With G₀W₀@r2SCAN, we obtain for B2P2O7F2 (C2) a calculated minimum direct band gap (G0W0+SOC) of 11.69 eV and a calculated offset of the smallest direct gap above the band gap in G0W0 with SOC of 0.23 eV.
With G₀W₀@r2SCAN (with r2SCAN's spin-orbit coupling added), we obtain for TlBa2NbO6 (I4/m) a calculated minimum direct band gap (G0W0+SOC) of 4.05 eV and a calculated offset of the smallest direct gap above the band gap in G0W0 with SOC of 0.21 eV.
With G₀W₀@r2SCAN (with r2SCAN's spin-orbit coupling added), we obtain for Zr3SnO8 (P2) a calculated minimum direct band gap (G0W0+SOC) of 5.81 eV and a calculated offset of the smallest direct gap above the band gap in G0W0 with SOC of 0.13 eV.
With G₀W₀@r2SCAN (with r2SCAN's spin-orbit coupling added), we obtain for Mg9Zn2As4Te5 (I-4m2) a calculated minimum direct band gap (G0W0+SOC) of 1.85 eV and a calculated offset of the smallest direct gap above the band gap in G0W0 with SOC of 0.00 eV.
Calculations on ordered Sr0.5Ca0.5O2 (C2/m) with G₀W₀@r2SCAN (with r2SCAN's spin-orbit coupling added) yield a calculated minimum direct band gap (G0W0+SOC) of 6.26 eV and a calculated offset of the smallest direct gap above the band gap in G0W0 with SOC of 0.00 eV.
With G₀W₀@r2SCAN (with r2SCAN's spin-orbit coupling added), we obtain for CsKI2 (P4/nmm) a calculated minimum direct band gap (G0W0+SOC) of 6.12 eV and a calculated offset of the smallest direct gap above the band gap in G0W0 with SOC of 0.00 eV.
Calculations on PbZrO4 (I4_1/a) with G₀W₀@r2SCAN (with r2SCAN's spin-orbit coupling added) yield a calculated minimum direct band gap (G0W0+SOC) of 3.06 eV and a calculated offset of the smallest direct gap above the band gap in G0W0 with SOC of 0.00 eV.
With G₀W₀@r2SCAN (with r2SCAN's spin-orbit coupling added), we obtain for Al2GeS (I-42d) a calculated minimum direct band gap (G0W0+SOC) of 2.38 eV and a calculated offset of the smallest direct gap above the band gap in G0W0 with SOC of 0.37 eV.
With G₀W₀@r2SCAN (with r2SCAN's spin-orbit coupling added), we obtain for GeSb2S4 (R-3m) a calculated minimum direct band gap (G0W0+SOC) of 0.74 eV and a calculated offset of the smallest direct gap above the band gap in G0W0 with SOC of 0.00 eV.
With G₀W₀@r2SCAN (with r2SCAN's spin-orbit coupling added), we obtain for defect chalcopyrite HgGa2Te4 a calculated minimum direct band gap (G0W0+SOC) of 1.43 eV and a calculated offset of the smallest direct gap above the band gap in G0W0 with SOC of 0.00 eV.
Calculations on chalcopyrite MgSnAs2 with G₀W₀@r2SCAN (with r2SCAN's spin-orbit coupling added) yield a calculated minimum direct band gap (G0W0+SOC) of 1.42 eV and a calculated offset of the smallest direct gap above the band gap in G0W0 with SOC of 0.00 eV.